Computed values

hexagonal niobium nickel germanide (NbNi6Ge) (P-6m2) was studied in r²SCAN, where its energy above the convex hull equals 88 meV atom⁻¹, its cohesive energy (E_coh) equals 4.95 eV atom⁻¹, its total density of states (TDOS) at EF equals 0.35 per eV per atom, its Sommerfeld parameter γ from the bare DOS at EF equals 6.72 mJ/(mol K²) and its volumetric mass density equals 9.31 g cm⁻³.